Q: What does r2SCAN meta-GGA give for MgTa4Ir5 (P4/mmm)?
A: The resistivity–mean free path product along the worst axis is 10.9 ×10⁻¹⁶ Ω m².

Q: What does HSE06+D3(BJ) give for BSeF (R3m)?
A: The computed lowest direct band-gap energy E_dir is 5.143 eV.

Q: What does r2SCAN meta-GGA give for a nearest-neighbor Sc_Hf–Sc_Hf pair in o-HfO2 (Pca21) (remark: the host may rearrange around Sc_Hf–Sc_Hf(+1))?
A: The (+1/0) donor level above the valence band is -0.08 eV.

Task: estimate the SevenNet-l3i5 (machine-learned potential) result for ScPO4 (Cmcm).
Answer: ΔEf -2.86 eV atom⁻¹

Task: estimate the r2SCAN meta-GGA result for a (100) slab of PdPtB (Fdd2).
Answer: surface energy 1.53 J/m2

Q: What does r2SCAN meta-GGA give for SrIrSn2 (P21/m)?
A: The real dielectric function ε1(633 nm) is -3.2 and the imaginary permittivity ε″ at 633 nm is 13.

Q: What does r2SCAN+rVV10 give for melt-quenched amorphous Sn0.15Ge0.14Te0.71 (remark: a learned potential made the glass; this method failed its lab check; its conductivities tend to be low)?
A: The Allen-Feldman thermal conductivity at 100 K is 0.137 W m⁻¹ K⁻¹, the Allen-Feldman thermal conductivity at 150 K is 0.142 W m⁻¹ K⁻¹, the Allen-Feldman thermal conductivity at 200 K is 0.144 W m⁻¹ K⁻¹, the Allen-Feldman thermal conductivity at 250 K is 0.145 W m⁻¹ K⁻¹, the Allen-Feldman thermal conductivity at 400 K is 0.146 W m⁻¹ K⁻¹ and the Allen-Feldman thermal conductivity at 500 K is 0.146 W m⁻¹ K⁻¹.

Task: estimate the HSE06 hybrid DFT result for YBi(PO4)2 (I-4m2).
Answer: computed energy band gap 6.24 eV

Q: What does optB88-vdW give for Nb2SnS3Se3 (P3m1)?
A: The computed energy band gap is 0.00 eV.

Task: estimate the r2SCAN+U+rVV10 result for Mg3Cr8SbF48 (P-1).
Answer: density 3.50 g/cm3, energy relative to the most stable decomposition products 42 meV/atom and electronic density of states at the Fermi level N(EF) 0.44 per eV per atom

Q: What does HSE06 hybrid DFT give for substitutional Te on the Si site at the MoSi2(110)/Si(001) interface (1.12×10¹⁴/cm²) (remark: an idealized interface; the same calculation in r2SCAN failed its lab check)?
A: The total energy with the impurity replacing Si in the interior of Si minus that with it at the main interface site is 2.24 eV, the E(Si site, 3rd atomic layer of Si) − E(main interface site) is 0.00 eV and the energy for Si-site substitution in the MoSi2 interior with respect to the main interfacial site is 3.10 eV.

Q: What does r2SCAN meta-GGA give for MgScNb2N4 (P2/m)?
A: The CIE 1976 lightness is 67, the a* value is 26, the color parameter b* is 12 and the chroma in the CIE L*a*b* colour space is 28.

Task: estimate the r2SCAN meta-GGA result for La3Mo4O16F (P-1).
Answer: high-frequency relative permittivity 3.65, ionic contribution to the dielectric constant 9.17, index of refraction (n) 1.91, birefringence Δn 0.089, electronic zero-frequency reflectivity R(0) 0.098 and electronic polarizability αe 41.6 Å³ per formula unit

Q: What does r2SCAN meta-GGA give for Y3Pt4Al4 (Immm)?
A: The real dielectric function ε1(633 nm) is -5.6 and the imaginary permittivity ε″ at 633 nm is 16.

Task: estimate the r2SCAN+rVV10 result for C10H10O4 (P21/c).
Answer: ΔEf -0.35 eV atom⁻¹

Task: estimate the DFT (PBEsol) result for TaNbAu3 (Cmcm).
Answer: wavenumber of the lowest-lying optical phonon at the Brillouin zone centre (negative if imaginary) 60.85 cm-1

Q: What does r2SCAN+rVV10 give for La4RhTe2Se (P2/m)?
A: The La-5d N(EF) per eV per La atom is 1.02, the La-4f N(EF) per eV per La atom is 0.10, the Rh-4d N(EF) per eV per Rh atom is 0.26, the Te-5s N(EF) per eV per Te atom is 0.008, the Te-5p N(EF) per eV per Te atom is 0.087 and the Se-4p N(EF) per eV per Se atom is 0.059.

Q: What does DFT (PBEsol) give for Sn2Si3C4Ge (P3m1) (remark: without LO-TO splitting)?
A: The highest phonon wavenumber at q = 0 (without LO–TO splitting) is 802 cm-1.

Q: What does r2SCAN meta-GGA give for CuFeRh4Se8 (F-43m)?
A: The me* is 8.00 m0.

Q: What does r2SCAN, against HSE06's band edges give for Na on Mg's site in MgO2 (Pa-3)?
A: The EA − EV is 2.15 eV, the distance of the deepest charge transition level from the closer band edge is 2.15 eV, the defect emission peak energy is 2.76 eV and the classical capture barrier height in the configuration coordinate diagram is 1.32 eV.

Task: estimate the r2SCAN meta-GGA result for Li2B3O4F3 (P212121).
Answer: C44 32.9 GPa, C55 15.0 GPa and C66 9.2 GPa

Q: What does r2SCAN+D3(BJ) give for V_As^0 in As2Te5 (C2/m) (supercell size: 35 atoms)?
A: The average displacement of first-nearest-neighbor atoms away from the defect site is -0.005 angstrom and the largest host-atom relaxation distance is 0.469 angstrom.

Q: What does DFT (PBEsol) give for WRu5Al4 (P4/mmm)?
A: The V/N is 13.5 A^3/atom.

Task: estimate the r2SCAN+rVV10 result for Ba2MnInSe5 (Cmc21).
Answer: distance between the nearest manganese and selenium atoms 2.40 angstrom, distance between the nearest indium and selenium atoms 2.63 angstrom and distance between the nearest barium and selenium atoms 3.23 angstrom